Simulation summary

1. KNaPb$_{2}$Cl$_{6}$ (#146): r2SCAN+rVV10 ΔE(VB1–VB2) 0.93 eV